DFT results

non-crystalline Ge0.74Bi0.2Al0.06O1.87 was studied in r2SCAN+rVV10 (remark: a learned potential made the glass), where its high-frequency dielectric constant ε∞ equals 3.09 and its ε_static equals 8.76. non-crystalline Hf0.7Zr0.2Al0.1O1.95 was studied in r2SCAN+rVV10 (remark: a learned potential made the glass), where its high-frequency dielectric constant ε∞ equals 4.31 and its ε_static equals 19.1. Within r2SCAN+rVV10, non-crystalline Ti0.8Bi0.2O1.9 (remark: a learned potential made the glass) is found to have a high-frequency dielectric constant ε∞ of 5.64 and an ε_static of 34.8. non-crystalline Zn0.4Sn0.31Al0.19Ga0.1O1.45 was studied in r2SCAN+rVV10 (remark: a learned potential made the glass), where its high-frequency dielectric constant ε∞ equals 3.83 and its ε_static equals 13.1. Within r2SCAN+rVV10, non-crystalline hafnium scandium silicon aluminum oxynitride (Hf0.58Sc0.23Si0.14Al0.05O0.744N0.744) (remark: a learned potential made the glass) is found to have a high-frequency dielectric constant ε∞ of 5.51 and an ε_static of 23.8. non-crystalline silicon aluminum oxynitride (Si0.95Al0.05O0.79N0.79) was studied in r2SCAN+rVV10 (remark: a learned potential made the glass), where its high-frequency dielectric constant ε∞ equals 3.19 and its ε_static equals 6.77. non-crystalline Te0.73As0.16Ge0.11 was studied in r2SCAN+rVV10 (remark: a learned potential made the glass), where its high-frequency dielectric constant ε∞ equals 17.0 and its ε_static equals 29.6. amorphous Ta76Bi24 oxide was studied in r2SCAN+rVV10 (remark: a learned potential made the glass), where its high-frequency dielectric constant ε∞ equals 4.42 and its ε_static equals 22.4. Within r2SCAN+rVV10, non-crystalline Pb0.46Bi0.39W0.15O1.49 (remark: a learned potential made the glass) is found to have a high-frequency dielectric constant ε∞ of 5.00 and an ε_static of 24.2. non-crystalline Si0.5Sr0.27Al0.23O1.61 was studied in r2SCAN+rVV10 (remark: a learned potential made the glass), where its high-frequency dielectric constant ε∞ equals 2.54 and its ε_static equals 7.53. amorphous Sb30Si15Se55 was studied in r2SCAN+rVV10 (remark: a learned potential made the glass), where its high-frequency dielectric constant ε∞ equals 8.35 and its ε_static equals 16.2. non-crystalline SnInZnOx (Sn:In:Zn = 65:24:11) was studied in r2SCAN+rVV10 (remark: a learned potential made the glass), where its high-frequency dielectric constant ε∞ equals 4.36 and its ε_static equals 16.5. non-crystalline B0.69N0.31 (mass density 2.935 g cm⁻³) was studied in r2SCAN+rVV10 (remark: a learned potential made the glass), where its high-frequency dielectric constant ε∞ equals 10.3 and its ε_static equals 16.3. Within r2SCAN+rVV10, non-crystalline Te0.45Sb0.28Ge0.21Si0.06 (remark: a learned potential made the glass) is found to have a high-frequency dielectric constant ε∞ of 18.9 and an ε_static of 30.9. Within r2SCAN+rVV10, non-crystalline Ti0.5Hf0.25La0.25O1.88 (remark: a learned potential made the glass) is found to have a high-frequency dielectric constant ε∞ of 4.69 and an ε_static of 23.6. Within r2SCAN+rVV10, non-crystalline Si0.62B0.38O1.81 (remark: a learned potential made the glass) is found to have a high-frequency dielectric constant ε∞ of 2.13 and an ε_static of 3.59. non-crystalline Hf0.59Al0.34Ti0.07O1.83 was studied in r2SCAN+rVV10 (remark: a learned potential made the glass), where its high-frequency dielectric constant ε∞ equals 4.00 and its ε_static equals 16.3. non-crystalline Al0.38Zr0.24Ta0.21Nb0.17O2 was studied in r2SCAN+rVV10 (remark: a learned potential made the glass), where its high-frequency dielectric constant ε∞ equals 4.13 and its ε_static equals 17.1. non-crystalline Al0.7Zr0.24Si0.06O1.65 was studied in r2SCAN+rVV10 (remark: a learned potential made the glass), where its high-frequency dielectric constant ε∞ equals 3.29 and its ε_static equals 11.6. non-crystalline boron calcium aluminum oxynitride (B0.58Ca0.37Al0.05O0.604N0.474) was studied in r2SCAN+rVV10 (remark: a learned potential made the glass), where its high-frequency dielectric constant ε∞ equals 3.21 and its ε_static equals 10.3. non-crystalline Se0.64Sb0.25Ge0.11 was studied in r2SCAN+rVV10 (remark: a learned potential made the glass), where its high-frequency dielectric constant ε∞ equals 8.59 and its ε_static equals 22.4. Within r2SCAN+rVV10, non-crystalline Hf0.75Nb0.25O2.12 (remark: a learned potential made the glass) is found to have a high-frequency dielectric constant ε∞ of 4.59 and an ε_static of 20.8. non-crystalline Se0.55Ge0.3Ga0.15 was studied in r2SCAN+rVV10 (remark: a learned potential made the glass), where its high-frequency dielectric constant ε∞ equals 8.86 and its ε_static equals 17.1. non-crystalline O-Hf-Si-N (18.2 at.% Hf, 18.2 at.% Si and 18.2 at.% N, balance O) was studied in r2SCAN+rVV10 (remark: a learned potential made the glass), where its high-frequency dielectric constant ε∞ equals 3.86 and its ε_static equals 12.3.